Q: What does OFR2 give for Al (Im-3m) (at 10 GPa)?
A: The density of electronic states g(E) within roughly 0.2 eV on either side of the Fermi level is 0.381 states/eV per atom and the average v_F is 15.74 10⁵ m/s.

Task: estimate the r2SCAN with HSE06 band edges result for N on the O site in SrMgB2O5 (P21/c, monoclinic) (Wyck. 4e, frac. coords [0.28, 0.08, 0.55]).
Answer: zero-phonon line energy E_ZPL for capture of an electron by the defect with charge 0 4.11 eV, relaxation energy for electron capture in charge state 0 1.37 eV, mean energy of the phonons coupled to electron capture by a center of charge 0 104 meV, lower bound on the Huang–Rhys factor S for electron capture in charge state 0 13.3, classical ΔE_b for nonradiative electron capture at charge 0 1.36 eV and PL peak position for radiative electron capture by the 0 charge state 2.73 eV

Q: What does r2SCAN+rVV10 give for alpha-Ba2ZrF8?
A: The mass density is 5.44 g/cm³, the E_hull (compound itself excluded from the hull) is -28 meV/atom and the cohesive energy is 5.86 eV/atom.

Task: estimate the DFT (r2SCAN) result for a neutral vacancy on the Cs sublattice in Cs2NbSBr5 (I4mm, tetragonal) (pure-element reservoirs, 36-atom supercell).
Answer: formation enthalpy 5.2 eV

Task: estimate the hybrid DFT (HSE06) result for Ga2Al2N3P (Cmm2, orthorhombic).
Answer: wavenumber of the lowest-lying optical phonon at the Brillouin zone centre (negative if imaginary) 156.0 cm-1

Q: What does DFT (r2SCAN) give for YMg10Ag2 (Fmmm, orthorhombic) (remark: metallic, and in good metals electrons carry most of the heat)?
A: The Pugh's ratio B/G is 1.66, the longitudinal wave velocity is 5.23 km s⁻¹, the transverse sound velocity is 3.02 km s⁻¹, the mean sound velocity v_m is 3.36 km s⁻¹, the Debye temperature is 356 K and the κ_ph,min is 0.80 W/(m·K).

Q: What does DFT (r2SCAN) give for NdAu3Al7 (R-3c, rhombohedral)?
A: The imaginary part of the dielectric constant due to interband transitions at 3 eV is 22 and the imaginary part of the dielectric constant due to interband transitions at 5 eV is 7.0.

Q: What does DD-RSH-CAM give for interstitial H in tetradymite (Bi2Te2S) (R-3m)?
A: The (+/0) thermodynamic transition level above the valence band edge is 0.65 eV and the (+/0) thermodynamic transition level below the conduction band edge is 0.00 eV.

Task: estimate the r2SCAN with HSE06 band edges result for Dy on the Sc site in ScWN3 (P21/m, monoclinic) (at the chemical potentials of the host's decomposition phases).
Answer: defect formation energy of the +1 charge state for E_F at the valence band edge 0.21 eV and defect formation energy of the 0 charge state for E_F at the valence band edge 0.25 eV

Q: What does DFT-PBEsol give for VAg3Cu2 (P4/mmm, tetragonal) (remark: not the ground state; doubtful)?
A: The heat of formation is 0.2 eV/atom.

Task: estimate the GW (G0W0 from r2SCAN) result for Sc2TiO5 (Cmcm, orthorhombic).
Answer: calculated E_g (direct) 5.49 eV, quasiparticle renormalization factor Z at the VBM 0.75 and renormalisation factor Z at the conduction-band minimum 0.74

Task: estimate the r2SCAN+rVV10 result for ZnSb(001) [Pbca] grown on Sb2Te3(0001) [R-3m].
Answer: ideal work of separation (W_sep) 0.23 J/m2 and shortest film–substrate distance 2.80 Å